First-principles data

1. atacamite-type Cd2ClH3O3: DFT-HSE06 calculated band gap 3.8 eV
2. monoclinic Ag5Au4Pd2 [P2/m, no. 10]: DFT-r2SCAN field gradient Vzz (Pd) -0.77 ×10²¹ V/m², quadrupole coupling size (Pd) 12.3 MHz, highest NQR line (Pd) 3.60 MHz
3. orthorhombic AsN3Zn2 [Cmc21, no. 36]: DFT-r2SCAN formation energy -0.1 eV/atom
4. orthorhombic FInO [Fddd, no. 70], (111)-oriented surface, terminated by a half layer of F, with In beneath, from the bulk band edges: DFT-r2SCAN surface electron affinity 6.4 eV
5. Rb4Pr3BiS8 [R-3m]: r2SCAN+rVV10 electron effective mass 0.69 m_e
6. tetragonal ScSnTe [P4/nmm, no. 129], (001)-plane biaxial strain: -0.5%: DFT-r2SCAN lowest optical phonon at the zone centre (negative if imaginary) 34.92 cm⁻¹
7. TbCo3B2 [P6/mmm]: DFT-r2SCAN formation energy -0.4 eV/atom
8. YIrC2 [Amm2]: DFT-r2SCAN mean Bader basin volume (Y) 13.5 Å³, mean Bader basin volume (Ir) 19.6 Å³, mean Bader basin volume (C) 10.6 Å³
9. YAH (AlO3Y): rev-vdW-DF2 calculated band gap 3.6 eV
10. trigonal Ba3CdO9Ta2 [P-3m1, no. 164], tantalum-on-cadmium antisite: r2SCAN with HSE06 band edges (remark: further charges may be stable) transition level above valence band (+3/+2) 4.39 eV, transition level below conduction band (+3/+2) 0.70 eV, transition level above valence band (+2/0) 4.60 eV
11. hexagonal MoN2Zn [P63mc, no. 186]: HSE06 + spin-orbit coupling undoped Seebeck coefficient (600 K) -130 μV/K, undoped Seebeck coefficient (900 K) -112 μV/K
12. orthorhombic Cu2S3Si [Cmc21, no. 36]: DFT-r2SCAN lowest optical phonon at the zone centre (negative if imaginary) 68.87 cm⁻¹, mean electronic relative permittivity 7.817, long-wavelength refractive index (mean over directions) 2.796